[DFT-PBE] tetragonal PbTi2NbO6 (P4/mmm, tetragonal): cell volume V = 119.5 Å³, number of atoms in the cell = 10
[MACE-MPA-0 (machine-learned potential)] wurtzite InP (P63mc): cell volume (Z = 2) = 106.7 Å³